Calculated properties

PBEsol predicts that CdCuGa4O8 in F-43m (remark: another spin order may be lower) has a magnetic moment of 1.00 μB/formula unit.
r2SCAN gives Mn₃Al₂Si in #12 a magnetic moment of 0.00 μB/formula unit.
PBEsol predicts that CrFe5Pd2 in I4/mmm (remark: doubtful; another spin order may be lower) has a magnetic moment of 7.78 μB/formula unit.
PBE predicts that TiNb₂Mo₃Co₇ in #160 (remark: another spin order may be lower) has a magnetic moment of 1.70 μB/formula unit.
PBEsol gives FeRh₃Al₂ in #123 a magnetic moment of 4.07 μB/formula unit.
r2SCAN gives Y₂OS₂ in #62 a magnetic moment of 0.00 μB/formula unit.
PBEsol predicts that Ni2MnFe in C2 (remark: doubtful; another spin order may be lower) has a magnetic moment of 3.42 μB/formula unit.
r2SCAN+U+rVV10 gives MoBr₂Cl₃ in #2 a magnetic moment of 1.00 μB/formula unit.
HSE06 predicts that Mg₆SiO₈ in #225 has a magnetic moment of 0.00 μB/formula unit.
r2SCAN predicts that CoB₂ in #62 has a magnetic moment of 0.88 μB/formula unit.
r2SCAN gives NbV3Mn4 in Pmmm a magnetic moment of 1.73 μB/formula unit.
r2SCAN+rVV10 gives Li₂HgO₂ in #139 a magnetic moment of 0.00 μB/formula unit.
vdW-DF3-opt2 predicts that CsCl-type TiFe has a magnetic moment of 0.00 μB/formula unit.
PBE predicts that Fe₅Ni₃B₄ in #6 (remark: another spin order may be lower) has a magnetic moment of 10.51 μB/formula unit.
r2SCAN predicts that Sr₂LaNi₉ in #166 has a magnetic moment of 2.30 μB/formula unit.
r2SCAN predicts that LiIrF₆ in #148 has a magnetic moment of 0.00 μB/formula unit.
PBEsol predicts that Hf₂SnN MAX phase in #194 has a magnetic moment of 0.00 μB/formula unit.
r2SCAN+rVV10 gives Ag2GeS3 in Cmc21 a magnetic moment of 0.00 μB/formula unit.
r2SCAN gives Sr₃RhSn₃ in #12 a magnetic moment of 0.00 μB/formula unit.
r2SCAN gives Ca₂Co₂Ga₃ in #12 a magnetic moment of 0.00 μB/formula unit.
PBE gives KLiMn2O4 in Pmm2 (remark: another spin order may be lower) a magnetic moment of 8.00 μB/formula unit.
r2SCAN+U predicts that KSr₂Ni₂O₆ in #15 has a magnetic moment of 0.00 μB/formula unit.
r2SCAN gives Fe₃RhSb₈ in #10 a magnetic moment of 1.19 μB/formula unit.
r2SCAN gives hausmannite (Mn₃O₄) a magnetic moment of 0.00 μB/formula unit.
r2SCAN predicts that Ta3Nb2Fe7 in P-3m1 has a magnetic moment of 0.00 μB/formula unit.
r2SCAN gives Ca2ZnF6 in Ccce a magnetic moment of 0.00 μB/formula unit.
r2SCAN gives RhTi₄Se₈ in #164 (remark: the magnetic order is undecided) a magnetic moment of 0.00 μB/formula unit.
r2SCAN predicts that Pd₃Pt₃Sn₂ in #194 has a magnetic moment of 0.00 μB/formula unit.
r2SCAN predicts that TiRhAs in #62 has a magnetic moment of 0.00 μB/formula unit.
r2SCAN+rVV10 predicts that MgMn₄Te₅ in #139 has a magnetic moment of 0.00 μB/formula unit.
r2SCAN+U+rVV10 gives KNa2CrBr6 in R3 a magnetic moment of 3.0 μB/formula unit.
r2SCAN gives ZrPdAu₂ in #59 a magnetic moment of 0.00 μB/formula unit.